DFT results

Formula  Symmetry  Case  Method  Result
Sr3CdPtO6  #167  calculated at 600 K  r2SCAN meta-GGA  3rd-order/2nd-order force ratio in percent for thermal displacements with classical statistics 22; Γ_4ph as a percentage of Γ_total for heat-carrying phonons 9; coherence contribution to lattice thermal conductivity in percent 21
ZnGaAlS4  I-4  at 0.5 GPa  r2SCAN meta-GGA  dilatation ΔV/V -0.963 %